DFT (r2SCAN) run on CoPt₂ (Cmcm, #63), (001) surface, thickness t = 9.5 Å (remark: doubtful: it includes the strain energy of another functional's geometry) finished: γ_surf = 2.12 J/m²
r2SCAN with HSE06 band edges run on wolframite-type ScTaO₄ (P2/c, #13), antisite Ta on the Sc sublattice (TaSc), growth conditions most conducive to defect formation finished: E_form at the VBM (q = +2) = -8.18 eV, E_form at the VBM (q = +1) = -3.62 eV, E_form at the VBM (q = 0) = 1.30 eV, E_form at the VBM (q = -1) = 6.61 eV, E_form at the VBM (q = -2) = 12.07 eV
DFT (r2SCAN) run on LiPaF₆ (R3̄, #148) finished: calculated minimum direct band gap with spin-orbit coupling = 4.55 eV
r2SCAN+rVV10 run on two-layer Li₂WS₄ slab finished: out-of-plane interlayer force constant per unit area = 31.0 GPa/nm, ks = 7.52 GPa/nm, interlayer distance between facing atomic planes = 2.78 Å
hybrid DFT (HSE06) run on SiSe₂ (P2₁/c, #14), As replacing Se (AsSe), Wyck. 4e, frac. coords [0.49, 0.19, 0.73] finished: charge-state transition level (1+/0) referenced to the VBM = 0.70 eV, donor ionization energy (1+/0) = 2.54 eV, acceptor ionization energy (0/1-) = 1.70 eV, charge-state transition level (0/1-) under the CBM = 1.54 eV
r2SCAN+rVV10 run on BiSeI (Pnma, #62) finished: mean atoms-in-molecules (AIM) charge on Bi = 1.13 e, mean atoms-in-molecules (AIM) charge on Se = -0.65 e, mean atoms-in-molecules (AIM) charge on I = -0.48 e
PET-MAD-S 1.6 (machine-learned potential) run on In₂AlPAs₂ (P3m1, #156) finished: volume per atom = 25.6 Å³ per atom
DFT (r2SCAN) run on Sr₂RhPt₃Sb₄ (P4̄m2, #115) finished: mean atoms-in-molecules (AIM) charge on Sr = 1.45 e, mean atoms-in-molecules (AIM) charge on Rh = -0.62 e, mean atoms-in-molecules (AIM) charge on Pt = -1.12 e, mean atoms-in-molecules (AIM) charge on Sb = 0.27 e
r2SCAN+rVV10 run on ScIn₄Cl₇ (C2/m, #12) finished: hole effective mass along the b axis = 1.1 mₑ, mh* at 17° from [101] = 3.2 mₑ, hole effective mass at 22° from the c axis = 26 mₑ
DFT (r2SCAN) run on Sc₅Mg (P4/mmm, #123) finished: volume per atom = 24.8 Å³ per atom
r2SCAN+rVV10 run on La₅Au₂N₂ (Ima2, #46) finished: La 5d contribution to N(EF) in states per eV per La atom = 0.81, La 4f contribution to N(EF) in states per eV per La atom = 0.070, Au 5d contribution to N(EF) in states per eV per Au atom = 0.075, N 2p contribution to N(EF) in states per eV per N atom = 0.063
r2SCAN+rVV10 run on P63/mmc Be(10-10) on P-1 HfZrO4(101) [baddeleyite (-101)] finished: minimum interfacial distance = 1.62 Å, interface dipole potential = 1.30 eV
hybrid DFT (HSE06) run on Cs2TbHoS4 (P-3m1) (remark: 4f levels left out) finished: calculated min. direct gap = 3.72 eV
DFT (r2SCAN) run on SrPt₂Cu₃ (P6/mmm, #191) finished: frequency of the lowest Γ-point optical mode (negative values denote imaginary frequencies) = 71.99 1/cm
DFT (LDA) run on MgIn₂SnAs₄ (I4̄2m, #121), +1.5% biaxial strain parallel to (001), zero out-of-plane strain finished: energy difference ΔE with respect to the unstrained lattice = 4.367 meV atom⁻¹, direction-averaged in-plane stress σip (positive for tension) = 1.729 GPa
hybrid DFT (HSE06) run on Cd₆Te₄SSe (Cm, #8) finished: ΔEf = -0.65 eV atom⁻¹
r2SCAN+rVV10 run on CsScP₂S₇ (C2, #5) finished: cesium electric field gradient (Vzz) = 5.89 ×10²¹ V/m², EFG asymmetry (Cs) = 0.55, size of the Cs NMR quadrupolar coupling CQ = 0.488 MHz, highest Cs NQR frequency = 0.101 MHz, scandium electric field gradient (Vzz) = -0.95 ×10²¹ V/m², EFG asymmetry (Sc) = 0.66
r2SCAN+rVV10 run on SrZnSbBr (R3̄m, #166) finished: vertical distance between the top and bottom atoms of a layer = 10.91 Å, layer strain upon isolation from the bulk = -0.3 %, layer-to-layer distance in the crystal = 13.73 Å, d_min (interlayer, atom to atom) = 3.89 Å
DFT (r2SCAN) run on perovskite YGaO3 (Pnma), Zn substituting for Ga, 1 in 8 finished: total magnetization of the cell = 1 μ_B, maximum local spin moment = 0.183 μ_B
DFT (r2SCAN) run on Mg3Rh2Ag2 (Cmmm) finished: nearest-neighbour Mg–Rh distance = 2.63 Å, distance between nearest silver atoms = 2.78 Å
DFT (r2SCAN) run on Ba2Pd17 (R-3m) finished: L* (CIELAB colour) = 80, CIELAB a* (+ red, − green) = 1, CIELAB b* (+ yellow, − blue) = 6, CIELAB chroma C* = 6
hybrid DFT (HSE06) run on LiHfNO (Pmmn, #59), using the LiTiNO cell parameters finished: mean nearest-neighbor separation = 2.031 Å, average of the 6 shortest interatomic distances from the Hf site = 2.073 Å
DFT (r2SCAN) run on ordered In₁.₅Ga₀.₅O₃ (R3̄, #148), 600 K finished: lattice heat conductivity = 5.6 W/m-K, isotopically pure κph = 5.6 W/m-K, phonon thermal conductivity κph in grains of size 100 nm = 3.8 W/m-K, lattice contribution to the thermal diffusivity = 1.8 mm²/s, CV = 3.18 MJ/(m³ K), heat-capacity-weighted anharmonic phonon linewidth as a percentage of frequency = 4.5
DFT (r2SCAN) run on Ti2SiC (P63/mmc) finished: ratio of the second-largest to the largest principal plasma energy = 1, α_sol (flat surface) = 47 %, visible light transmittance of a film 10 nm thick = 25 %, plasmonic figure of merit −ε′/ε″ at 633 nm = 0.00, reflectivity R(λ = 633 nm) = 47 %, difference in %R between polarizations (λ = 633 nm) = 5 points
r2SCAN+rVV10 shifted to the HSE06 gap run on HSO₃F (P2₁2₁2₁, #19) finished: threshold energy for direct absorption of 1 per micrometer = 9.18 eV, calculated optical absorption onset relative to Eg = 0.79 eV, threshold energy for direct absorption of 10 per micrometer = 10.23 eV, direct absorption coefficient at 589 nm = 0.00 per μm, ideal solar cell efficiency for a 0.5 μm thick absorber with direct absorption only = 0.0 %
OFR2 run on Mg6AlGa (P4/mmm), on the lattice of Mg6AlSn finished: DOS near EF (about ±0.2 eV) = 0.427 states/eV per atom
r2SCAN with spin–orbit coupling run on In₄P₆N₁₂S (Cm, #8) (remark: The undoped crystal's own electrons and holes change the coefficient by 10 μV/K or more up to 10¹⁹ per cm³ at 900 K, and the second set's often at heavier doping and lower temperature too. Those values hang on the gap, and on giving electrons and holes the same relaxation time. r2SCAN usually makes a gap too narrow. HSE06 gives these bands a gap of 1.52 eV) finished: undoped thermopower S at 600 K with relaxation time inversely proportional to the DOS = -446 μV/K, undoped thermopower S at 900 K with relaxation time inversely proportional to the DOS = -246 μV/K
r2SCAN+rVV10 run on beta-RhBi₂ finished: resistivity × MFP, worst axis = 86.8 ×10⁻¹⁶ Ω m²
r2SCAN+rVV10 run on C4H14Cl2N2 (P21/c) finished: average QTAIM atomic volume of C = 8.1 Å³, average QTAIM atomic volume of H = 4.9 Å³, average QTAIM atomic volume of N = 13.0 Å³, average QTAIM atomic volume of Cl = 34.4 Å³
DFT (r2SCAN) run on MgCdZn₂Sb₄ (P2₁, #4) finished: volume per atom = 26.6 Å³ per atom
r2SCAN with spin–orbit coupling run on Li₃MnTi₂S₆ (C2/m, #12) finished: magnetic anisotropy constant K = 0.0083 MJ/m³, magnetic anisotropy ΔE = 0.010 meV per magnetic atom
DFT (r2SCAN) run on CaAg₄Al₈Si (P4mm, #99) finished: nearest-neighbour Ag–Si distance = 2.48 Å, nearest-neighbour Ag–Al distance = 2.58 Å, nearest-neighbour Ca–Si distance = 3.24 Å